DFT results

1. lithium rhenium iodide (Li2ReI6) [#162]: r²SCAN unit cell volume 289.8 Å³, number of atoms in the cell 9
2. lithium plutonium titanium sulfide (Li3Pu2TiS6) [#12]: r²SCAN unit cell volume 479.0 Å³, number of formula units Z 2, volume per atom 19.96 Å³
3. MgInAlS4 [Imma]: r²SCAN unit cell volume 569.8 Å³, number of formula units Z 4
4. YCuAl [P-62m]: OFR2 unit cell volume (Z = 3) 167.6 Å³